DFT results

Crystal; Space group; Method; Result
Cs2YMg3F12; R-3m, No. 166; r2SCAN meta-GGA; "electrons per atom (filled shells, Cs 5p) 6.0; band centre from the Fermi level (filled shells, Cs 5p) -4.51 eV; electrons per atom (filled shells, Y 4d) 1.0; band centre from the Fermi level (filled shells, Y 4d) -1.90 eV; electrons per atom (filled shells, F 2p) 5.7; band centre from the Fermi level (filled shells, F 2p) -1.22 eV"
C9H10ClNO2; P-1, No. 2; r2SCAN+rVV10; "electrons per atom (filled shells, C 2p) 2.7; band centre from the valence band top (filled shells, C 2p) -5.25 eV; electrons per atom (filled shells, H 1s) 0.6; band centre from the valence band top (filled shells, H 1s) -6.47 eV; electrons per atom (filled shells, O 2p) 4.9; band centre from the valence band top (filled shells, O 2p) -4.62 eV"
AgZnAlF6; P-31c; r2SCAN meta-GGA; "electrons per atom (filled shells, Ag 4d) 10; band centre from the valence band top (filled shells, Ag 4d) -0.54 eV; electrons per atom (filled shells, Zn 3d) 10; band centre from the valence band top (filled shells, Zn 3d) -4.64 eV; electrons per atom (filled shells, Al 3p) 0.5; band centre from the valence band top (filled shells, Al 3p) -5.70 eV"
Y6AlS5; C2/m, No. 12; r2SCAN meta-GGA; "electrons per atom (filled shells, Y 4d) 2.1; electrons per atom (filled shells, Al 3p) 2.5; band centre from the Fermi level (filled shells, Al 3p) -1.30 eV; electrons per atom (filled shells, S 3p) 4.7; band centre from the Fermi level (filled shells, S 3p) -5.24 eV"
LaMnB4; Pbam; r2SCAN meta-GGA; "electrons per atom (filled shells, La 5d) 2.1; band centre from the Fermi level (filled shells, La 5d) -3.85 eV; electrons per atom (filled shells, La 4f) 0.2; band centre from the Fermi level (filled shells, La 4f) -2.39 eV; electrons per atom (filled shells, Mn 3d) 5.6; band centre from the Fermi level (filled shells, Mn 3d) -2.59 eV"
NH4CuCl3; P-4m2, No. 115; r2SCAN+U; "electrons per atom (filled shells, N 2p) 4.2; band centre from the Fermi level (filled shells, N 2p) -7.99 eV; electrons per atom (filled shells, H 1s) 0.5; band centre from the Fermi level (filled shells, H 1s) -7.99 eV; electrons per atom (filled shells, Cu 3d) 9.5; band centre from the Fermi level (filled shells, Cu 3d) -3.21 eV"
Y2Zn3Ga4Al; P-4m2, No. 115; r2SCAN meta-GGA; "electrons per atom (filled shells, Ga 4p) 2.8; band centre from the Fermi level (filled shells, Ga 4p) -3.50 eV; electrons per atom (filled shells, Al 3p) 2.3; band centre from the Fermi level (filled shells, Al 3p) -4.40 eV"
Ni5ZnGa2; Cmmm, No. 65; r2SCAN meta-GGA; "electrons per atom (filled shells, Ga 4p) 2.6; band centre from the Fermi level (filled shells, Ga 4p) -4.36 eV"
LaCoGe; Pnma, No. 62; r2SCAN meta-GGA; "electrons per atom (filled shells, La 5d) 2.4; band centre from the Fermi level (filled shells, La 5d) -2.39 eV; electrons per atom (filled shells, La 4f) 0.2; band centre from the Fermi level (filled shells, La 4f) -1.56 eV; electrons per atom (filled shells, Co 3d) 7.8; band centre from the Fermi level (filled shells, Co 3d) -1.99 eV"
BaLaMnO4; Pnma, No. 62; r2SCAN+U; "electrons per atom (filled shells, Ba 5p) 5.9; band centre from the valence band top (filled shells, Ba 5p) -11.53 eV; electrons per atom (filled shells, La 5d) 1.2; band centre from the valence band top (filled shells, La 5d) -3.10 eV; electrons per atom (filled shells, La 4f) 0.2; band centre from the valence band top (filled shells, La 4f) -2.14 eV"
RbGaUBr6; P-31c, No. 163; r2SCAN+U; "electrons per atom (filled shells, U 5f) 2.8; band centre from the valence band top (filled shells, U 5f) -0.98 eV; electrons per atom (filled shells, Br 4p) 5.3; band centre from the valence band top (filled shells, Br 4p) -2.13 eV"
Hf3TiPd12; P4/mmm; r2SCAN meta-GGA; "electrons per atom (filled shells, Hf 5d) 2.7; band centre from the Fermi level (filled shells, Hf 5d) -4.08 eV; electrons per atom (filled shells, Ti 3d) 2.6; band centre from the Fermi level (filled shells, Ti 3d) -2.96 eV; electrons per atom (filled shells, Pd 4d) 9.3; band centre from the Fermi level (filled shells, Pd 4d) -4.02 eV"